r2SCAN run on RbKH2Cl4 [I422] finished: cell volume (16 atoms) = 399.6 Å³, volume per atom = 24.98 Å³
r2SCAN run on ReGa2Ge [P42nm] finished: cell volume (Z = 4) = 291.4 Å³
LDA run on C₃Ge₂Sn₅ [R3m] finished: cell volume (hexagonal axes, Z = 3) = 603.0 Å³
PET-OMAD-S (machine-learned potential) run on MgLi4P2 [P42/mnm] finished: cell volume (14 atoms) = 206.4 Å³